Simulation summary

mTASK gives SnCd2SSe2 (P3m1) a calculated electronic band gap of 0.40 eV.
r²SCAN gives Zr6IrSn (Pm-3) an ωp of 3.12 eV, a √⟨v_F²⟩ of 2.51 ×10⁵ m/s, a ρλ of 14.1 ×10⁻¹⁶ Ω m² and a degree of spin polarization of the current of 2 %.
r²SCAN gives Ti3W(PO4)6 (R3) a mean vibrational wavenumber of the Ti sublattice of 328 cm-1, a mean vibrational wavenumber of the W sublattice of 211 cm-1, a mean vibrational wavenumber of the P sublattice of 642 cm-1 and a mean vibrational wavenumber of the O sublattice of 511 cm-1.
r²SCAN predicts that FeWN2 (P6_3/mmc) has a V/N of 9.8 A^3/atom.